Simulation summary

[EAM (force field)] L12 ZrAl3 (#221): volume of the unit cell = 73.65 Å³, number of formula units Z = 1, volume per atom = 18.41 Å³
[r2SCAN] Y2PtIn (#123): volume of the unit cell (4 atoms) = 95.70 Å³, volume per atom = 23.93 Å³
[PBEsol] Ag2AuCu5 (#38): volume of the unit cell = 215.1 Å³, number of formula units Z = 2, volume per atom = 13.45 Å³
[PET-OMAD-S (machine-learned potential)] BAlIn2Sb2As2 (#38): volume of the unit cell = 406.6 Å³, number of formula units Z = 2
[vdW-DF3-opt2] NbRuIr2 (#123): volume of the unit cell (Z = 1) = 58.88 Å³
[r²SCAN+rVV10] Na3BiO(OH)4·2H2O (P-1): volume of the unit cell (Z = 2) = 360.6 Å³
[r²SCAN+rVV10] NaPtSi (Pnma): volume of the unit cell = 201.5 Å³, number of formula units Z = 4
[r²SCAN+D3(BJ)] C10H6Cl2AuI4N2 (#2): volume of the unit cell (25 atoms) = 445.8 Å³
[r2SCAN] BeCdSi2P4 (#82): volume of the unit cell (Z = 2) = 302.4 Å³
[PET-OMat-S (machine-learned potential)] TiWAl (#42): volume of the unit cell (Z = 12) = 578.8 Å³
[r2SCAN] Nd3IO7 (C2221): volume of the unit cell = 682.0 Å³, number of formula units Z = 4
[r2SCAN] tetragonal AgInSe2: volume of the unit cell = 449.2 Å³, number of formula units Z = 4
[PBEsol] Co3Mn (#187) (remark: doubtful): volume of the unit cell = 40.53 Å³, number of formula units Z = 1
[MS2] CsCl-type ScAg: volume of the unit cell (2 atoms) = 39.55 Å³
[r2SCAN] MnRu2Se5 (#4): volume of the unit cell = 1548 Å³, number of formula units Z = 10
[PBEsol+D4] CsRbNa2S2 (P4mm): volume of the unit cell (6 atoms) = 166.8 Å³
[PET-OMAD-S (machine-learned potential)] Ti2Mo3Ni (#156): volume of the unit cell = 89.27 Å³, number of formula units Z = 1
[PET-OMat-S (machine-learned potential)] Fe3CuPtNi7 (Pmmm): volume of the unit cell = 139.1 Å³, number of atoms in the cell = 12, volume per atom = 11.60 Å³
[PET-MAD-S 1.6 (machine-learned potential)] W4Ir2PtAg (Pmm2): volume of the unit cell = 121.9 Å³, number of formula units Z = 1
[PET-MAD-S 1.6+D3(BJ) (machine-learned potential)] CsLiGeF6 (C2): volume of the unit cell = 294.7 Å³, number of formula units Z = 2
[SevenNet-l3i5 (machine-learned potential)] AgLaO2 (#194): volume of the unit cell (8 atoms) = 158.5 Å³, volume per atom = 19.81 Å³
[PBE] MnTlAs (#129): volume of the unit cell = 146.5 Å³, number of formula units Z = 2
[r2SCAN] Rb3SeO4F (I4/mcm): volume of the unit cell (Z = 4) = 691.7 Å³
[MACE-MPA-0 (machine-learned potential)] LaAu2ZnPb (#129): volume of the unit cell (10 atoms) = 245.2 Å³, volume per atom = 24.52 Å³